Computed values

With HSE06, we obtain for Rh2Cu (space group I4/mmm, no. 139) a theoretical band gap of 0.00 eV.
With PBEsol, we obtain for the (11-20) ordered Mg0.25Hg0.75Te surface (space group R3m, no. 160) (6.9 Å thick film) a surface energy of 0.24 J/m².
Calculations on Mg4Ni2GaAl (space group P-6m2, no. 187) with r2SCAN yield a colour CIELAB (L*) of 80, a colour CIELAB (a*) of 4, a colour CIELAB (b*) of 7 and a colour CIELAB (C*) of 8.
With r²SCAN+rVV10, we obtain for Ba2YUS6 (space group P2_1/c, no. 14) an electrons per atom (filled shells, Ba 5p) of 6.0, a band centre from the valence band top (filled shells, Ba 5p) of -12.17 eV, an electrons per atom (filled shells, Y 4d) of 1.8, an electrons per atom (filled shells, U 6d) of 2.7, an electrons per atom (filled shells, U 5f) of 2.8 and a band centre from the valence band top (filled shells, U 5f) of -0.93 eV.
With DD-RSH-CAM, we obtain for a missing oxygen atom in baddeleyite-type tantalum oxide nitride (remark: further charges may be stable) an emission width at 300 K (hole capture at charge +1) of 0.49 eV.
With r²SCAN+rVV10, we obtain for Pm-3m ScAl3(100) on P-3m1 Mg3Sb2(10-11) a shortest distance across of 2.66 Å and an interface dipole of 0.69 eV.
With PBEsol, we obtain for FePt9Cu2 (space group P4/mmm, no. 123) (remark: not the ground state) a density of states within about 0.4 eV of the Fermi level of 0.904 states/eV per atom, a spin polarisation near the Fermi level of -10.97 % and a largest spin moment on one atom of 3.196 μB.
With r²SCAN + spin-orbit coupling, we obtain for electron carriers in Cu2HfTe3 (space group C2/m, no. 12) (remark: The undoped crystal's own electrons and holes change the coefficient by 10 μV/K or more up to 10¹⁹ per cm³ at 300 K, up to 10²⁰ at 600 K and up to 10²⁰ at 900 K, and the second set's often at heavier doping and lower temperature too. Those values, of which some even have their sign reversed, hang on the gap, and on giving electrons and holes the same relaxation time. r2SCAN usually makes a gap too narrow. HSE06 gives these bands a gap of 0.41 eV) a highest power factor over relaxation time (300 K) of 8.8 ×10¹⁰ W/(m K² s), a highest power factor over relaxation time (600 K) of 19 ×10¹⁰ W/(m K² s) and a highest power factor over relaxation time (900 K) of 25 ×10¹⁰ W/(m K² s).
With r²SCAN+D3(BJ), we obtain for Bi3GaSe6 (space group R3m) (on the lattice of Bi3InSe6) a mean distance to the nearest neighbour of 2.822 Å and a mean distance from the Ga site to its 6 nearest neighbours of 2.747 Å.
With r2SCAN, we obtain for CdN6 (space group C2, no. 5) (under uniaxial strain of +1.2% in the [100] direction) a static dielectric constant of 8.2.
Calculations on Ba2SrCa3Te6 (space group C2/m) with r²SCAN + spin-orbit coupling yield a undoped conductivity over relaxation time (best conducting, 900 K) of 0.00035 ×10¹⁸ per Ω m s, a undoped conductivity over relaxation time (second, 900 K) of 0.00034 ×10¹⁸ per Ω m s and a undoped conductivity over relaxation time (third, 900 K) of 0.00032 ×10¹⁸ per Ω m s.
Calculations on Sc2SnC (space group R-3m, no. 166) with HSE06 yield a density of states within about 0.2 eV of the Fermi level of 0.287 states/eV per atom and a mean Fermi velocity of 6.337 10⁵ m/s.
With r2SCAN, we obtain for recoil-free γ-ray resonance absorption by tin-119 in BaIn2Sn9 (space group R-3m, no. 166) a mean isomer shift against CaSnO3 or SnO2 of 2.68 mm/s.
With r2SCAN, we obtain for Gd2Sc2Ge2O (space group I4/mmm) a states at the Fermi level per eV per atom of its element (Gd 5d) of 0.30, a states at the Fermi level per eV per atom of its element (Gd 4f) of 0.015, a states at the Fermi level per eV per atom of its element (Sc 3d) of 0.45, a states at the Fermi level per eV per atom of its element (Ge 4s) of 0.004, a states at the Fermi level per eV per atom of its element (Ge 4p) of 0.13 and a states at the Fermi level per eV per atom of its element (O 2p) of 0.029.
With r2SCAN, we obtain for ScAgAs2 (space group P4/nmm, no. 129) a colour CIELAB (L*) of 77, a colour CIELAB (a*) of 2, a colour CIELAB (b*) of 4 and a colour CIELAB (C*) of 5.
Calculations on Tl2Ce2O7 (space group Fd-3m, no. 227) with r2SCAN yield a density of 8.14 g/cm³ and a cohesive energy of 4.93 eV/atom.
With HSE06, we obtain for a neutral missing magnesium atom in MgAu4CuAl2 (space group R-3m, no. 166) (32-atom supercell) a density of states within about 0.4 eV of the Fermi level of 0.242 states/eV per atom.
With r2SCAN, we obtain for La3Ru8B6 (space group Fmmm, no. 69) an interband ε2 (3 eV) of 16 and an interband ε2 (5 eV) of 8.7.
With r²SCAN+rVV10, we obtain for Fr3RbTe2 (space group P-4m2) an energy above hull of 46 meV/atom, a density of 4.77 g/cm³ and a formation energy with spin-orbit coupling of -1.154 eV/atom.
Calculations on Ca6Sn2NH (space group Fm-3m, no. 225) (temperature: 600, carriers: holes, doping: 19) with AMSET, without screening, in r²SCAN with spin-orbit coupling yield a mobility of holes at 600 K by AMSET of 34 cm²/(V s), a Seebeck coefficient with 10¹⁹ holes per cm³ at 600 K by AMSET of 395 μV/K and a peak power factor with holes at 600 K by AMSET of 22.1 μW/(cm K²).
Calculations on Pd2MnAl (space group P4/mmm, no. 123) with r2SCAN yield a field gradient Vzz (Pd) of 2.45 ×10²¹ V/m², a field gradient's asymmetry (Pd) of 0.00, a quadrupole coupling size (Pd) of 39.1 MHz, a highest NQR line (Pd) of 11.7 MHz, a field gradient Vzz (Mn) of -2.29 ×10²¹ V/m² and a field gradient's asymmetry (Mn) of 0.00.
In the lab, YScO3 (perovskite, Pnma) at ambient pressure shows a density of 4.931 g/cm³ (from unit-cell volume). With r2SCAN, we obtain for YScO3 (space group Imma) (at 5 GPa) a lattice constant a of 5.542 Å, a lattice constant b of 7.994 Å, a lattice constant c of 5.485 Å, a density of 4.971 g/cm³, a mean distance to the nearest neighbour of 2.089 Å and a shortest distance from Sc to its first shell of neighbours of 2.044 Å.
With r²SCAN+DMFT at 600 K with a fixed double counting, paramagnetic, we obtain for Co3Ni4Pd (space group R-3m, no. 166) (double counting: fixed, bands: r2scan, kelvin: 600) a paramagnet's gap by DMFT of 0.0 eV, a paramagnet's largest lasting local moment along one axis by DMFT of 0.99 μB and a largest instantaneous local moment along one axis by DMFT of 1.66 μB.
With HSE06, we obtain for Sr4CoSbO8 (space group Cmmm, no. 65) a theoretical band gap of 3.11 eV.
With r2SCAN, we obtain for TiFeNiSn (space group F-43m, no. 216) a states at the Fermi level per eV per atom of its element (Ti 3d) of 0.79, a states at the Fermi level per eV per atom of its element (Fe 3d) of 0.41, a states at the Fermi level per eV per atom of its element (Ni 3d) of 0.64, a states at the Fermi level per eV per atom of its element (Sn 5s) of 0.013 and a states at the Fermi level per eV per atom of its element (Sn 5p) of 0.19.
With HSE06, we obtain for CH5NaO6P2 (space group P2_1/c, no. 14) a theoretical band gap of 7.79 eV.
Calculations on Ca2MgWN4 (space group Pmn2_1, no. 31) with r2SCAN yield a distance to the next valence band of 0.00 eV.
With r2SCAN, we obtain for Ba2Zr2O5 (space group P4/mmm) an absorption of a small sphere in water (400 to 700 nm) of 8.0 μm²/μm³ and an absorption of a small sphere in water (700 to 1350 nm) of 14 μm²/μm³.
With r²SCAN shifted to the HSE06 gap, we obtain for CeVO4Cl (space group C2/m, no. 12) a refractive index at long wavelengths of 2.26, an electronic permittivity of 5.12, a refractive index at 589 nm of 2.50, a birefringence at long wavelengths of 0.275, a birefringence at 589 nm of 0.417 and an onset of direct absorption at 1 per μm of 2.59 eV.
Calculations on the tetragonal InGaSb2(100) [zincblende (110)]/cubic Cu3TaS4(110) interface with r²SCAN+rVV10 yield a work of separation of 0.65 J/m², a shortest distance across of 2.47 Å and an interface dipole of 0.10 eV.
Calculations on TlScSeS (space group R3m, no. 160) with r²SCAN+rVV10 yield a mean Bader basin volume (Tl) of 28.5 Å³, a mean Bader basin volume (Sc) of 10.4 Å³, a mean Bader basin volume (Se) of 30.0 Å³ and a mean Bader basin volume (S) of 28.4 Å³.
Calculations on Zr2FeNi3 (space group R-3m, no. 166) with r²SCAN + spin-orbit coupling yield a magnetic anisotropy constant of -1.20 MJ/m³, a magnetic anisotropy energy of -0.64 meV per magnetic atom and a spin magnetisation of 0.34 T.